First-principles data

With PBE, we obtain for AlScGa6In4N12 (Cm) a cell volume V of 639.2 Å³ and a number of formula units Z of 2.